Calculated properties

Within DFT-r2SCAN, HfNiPdIn [F-43m] is found to have a K<sub>0</sub> of 160 GPa. Within DFT-r2SCAN, TaPd9Al2 [P4/mmm] is found to have a K<sub>0</sub> of 192 GPa. Within DFT-PBEsol, Ti<sub>4</sub>AuZnC<sub>2</sub> [#187] is found to have a K<sub>0</sub> of 152 GPa. Within DFT-r2SCAN, K<sub>2</sub>Se<sub>3</sub> [#36] is found to have a K<sub>0</sub> of 17 GPa. Nb<sub>5</sub>RhIr<sub>4</sub> [#123] was studied in DFT-r2SCAN, where its K<sub>0</sub> equals 267 GPa. Within DFT-r2SCAN, LaSc<sub>2</sub>Zn [#123] is found to have a K<sub>0</sub> of 50 GPa. Within DFT-r2SCAN, HfZnMn [#107] (remark: doubtful: it relaxed to a cell whose proportions differ from the given one's by over 8%) is found to have a K<sub>0</sub> of 107 GPa. LaSc2Pd4Al [R-3m] was studied in DFT-r2SCAN, where its K<sub>0</sub> equals 84 GPa.